We ran DFT (r2SCAN) on the (110) surface of β′-AgZn (space group Pm-3m) and found that its work function is 4.7 eV.
We ran DFT (r2SCAN) on a (103)-oriented surface of tetragonal Rh2IrGa3 (space group P4/mmm) (top layer Rh2IrGa3, then Rh2IrGa3) and found that its work function is 5.0 eV.
We ran DFT (r2SCAN) on the (110) surface of Hf2CuGe4 (space group Cmcm) (ending in Hf over Ge, Ge and Cu) and found that its work function is 4.0 eV.
When a (21-31)-oriented surface of hexagonal LaNi2Ir3 (space group P6/mmm) (non-spin-polarized) is calculated with DFT (PBEsol), the work function is 4.4 eV.
We ran DFT (r2SCAN) on the (10-12) surface of CaGa2 (space group P63/mmc) (ending in Ga over Ga and 2 Ca) and found that its work function is 3.3 eV.
We ran DFT (r2SCAN) on a (001)-oriented surface of tetragonal BaIr2GaP (space group I4mm) (top layer Ba, then P) and found that its work function is 2.6 eV.
When a (0001)-oriented surface of rhombohedral Y3MgZn4 (space group R-3m) (top layer a half-occupied layer of Mg, then Zn) is calculated with DFT (r2SCAN), the work function is 3.9 eV.
When a (100) thin film of ZrIrSi (thickness of about 13 Å, with substitution of the outermost Si by Pb) is calculated with hybrid DFT (HSE06), the work function is 4.3 eV.
We ran DFT (r2SCAN) on a (0001)-oriented surface of Mg2Ni3Si Laves phase (top layer Si, then Mg) and found that its work function is 4.1 eV.
We ran DFT (r2SCAN) on the (110) surface of Y8IrZn2 (space group C2/m) (9.6 Å film) and found that its work function is 3.1 eV.
When the (011) surface of Mo2NiB2 (space group Immm) (ending in MoB over MoB) is calculated with DFT (r2SCAN), the work function is 4.0 eV.
We ran DFT (PBEsol) on the (010) surface of Sc3AsTe2 (space group C2/c) (18.0 Å film) and found that its work function is 3.5 eV.
When a (100)-oriented surface of L21 Ni2TiGa (top layer 2 Ni, then TiGa) is calculated with DFT (r2SCAN), the work function is 4.6 eV.
We ran DFT (r2SCAN) on a (111)-oriented surface of cubic Ca3Tl (space group Fm-3m) (top layer Ca, then Ca and Tl) and found that its work function is 2.9 eV.
We ran hybrid DFT (HSE06) on the (010) surface of YScGe2 (space group Pmc21) (11.1 Å film) and found that its work function is 3.5 eV.
When a (001)-oriented surface of orthorhombic TiGeSi (space group Fdd2) (top layer a half-occupied layer of Si, then Ti) is calculated with DFT (r2SCAN), the work function is 4.1 eV.
When a (10-11)-oriented surface of WC-type molybdenum mononitride (space group P-6m2) (top layer N, then Mo) is calculated with DFT (r2SCAN), the work function is 4.2 eV. In the lab, MoN (phase not stated) shows a work function of 5.33 eV (capacitor top electrode material).
When a (110)-oriented surface of tetragonal Mg3PtAu2 (space group P4/mmm) (slab thickness = 6.7 Å) is calculated with DFT (PBEsol), the work function is 4.2 eV.
We ran DFT (r2SCAN) on the (10-1) surface of high-temperature V3O5 (space group C2/c) (ending in O over V) and found that its work function is 4.1 eV.
When a (001)-oriented surface of monoclinic Ni5Pt2 (space group C2/m) (top layer Ni, then Ni and Pt) is calculated with DFT (r2SCAN), the work function is 4.4 eV.
We ran HSEsol on a (11-20)-oriented surface of rhombohedral NiCu3Al3 (space group R3m) (slab thickness = 6.7 Å) and found that its work function is 4.5 eV.
When a (210)-oriented surface of half-Heusler CoMnTe is calculated with DFT (r2SCAN), the work function is 3.9 eV.
When a (031)-oriented surface of orthorhombic Mo2Ir3B5 (space group Imm2) (top layer B, then Mo) is calculated with DFT (r2SCAN), the work function is 4.4 eV.
We ran DFT (r2SCAN) on a (101)-oriented surface of orthorhombic Fe3Co (space group Immm) (top layer Fe, then Fe and Co) and found that its work function is 3.8 eV.
We ran DFT (r2SCAN) on a (100)-oriented surface of tetragonal CrRu4Ga2Al (space group I4/mmm) and found that its work function is 4.7 eV.
When a (111) thin film of Mn3Rh (thickness of about 8 Å, with substitution of the outermost Mn by Ir) is calculated with DFT (r2SCAN), the work function is 5.2 eV.
We ran DFT (r2SCAN) on a (111)-oriented surface of bismuth platinate pyrochlore (top layer 3 O, then O) and found that its work function is 5.9 eV.
When a (0001)-oriented surface of trigonal NaSc2S3 (space group P-3m1) is calculated with r2SCAN+rVV10, the work function is 1.8 eV.
When a (001)-oriented surface of orthorhombic MnFeGa (space group Pnma) is calculated with DFT (r2SCAN), the work function is 4.2 eV.
We ran DFT (PBEsol) on a (100)-oriented surface of tetragonal TbRu2P2 (space group I4/mmm) (slab thickness = 4.0 Å) and found that its work function is 4.3 eV.
We ran DFT (r2SCAN) on a (001)-oriented surface of orthorhombic LaZn2Al (space group Cmcm) (top layer a half-occupied layer of Zn, then LaAl) and found that its work function is 3.5 eV.
We ran DFT (r2SCAN) on a (10-10)-oriented surface of hexagonal ScIr3B2 (space group P6/mmm) (top layer a half-occupied layer of ScIr, then B) and found that its work function is 4.3 eV.